Sc2Ag2Ti2Se7S [Cm, #8] / PBEsol / conventional cell volume (28 atoms): 630.6 Å³